Computed values

Cd1 Hg2 Se5 Zn2 in R3m, #160
functional: DFT (PBEsol)
unit cell volume (hexagonal axes): 780.5 Å³
number of formula units Z: 3

Cs4 Cu4 Se1 Te3 in Cm, #8
functional: DFT (PBEsol)
unit cell volume: 940.0 Å³
number of atoms in the cell: 24

Ga2 Ru1 in P4/mmm, #123
functional: PET-MAD-S 1.6 (machine-learned potential)
unit cell volume: 50.37 Å³
number of atoms in the cell: 3

ZrSnO4 in Cmmm
functional: hybrid DFT (HSE06)
unit cell volume: 149.0 Å³
number of atoms in the cell: 12

Ga2 La3 Rh4 in C2/m, #12
functional: PET-OMat-S (machine-learned potential)
unit cell volume (18 atoms): 387.2 Å³

Ir3 La1 in R-3m, #166
functional: DFT (r2SCAN)
unit cell volume (hexagonal axes, 36 atoms): 667.4 Å³

Al3 Fe1 Zr2 in R-3m, #166
functional: DFT (r2SCAN)
unit cell volume (hexagonal axes, Z = 3): 305.8 Å³

Ba2 Pd3 in Cmce, #64
functional: DFT (r2SCAN)
unit cell volume (20 atoms): 509.2 Å³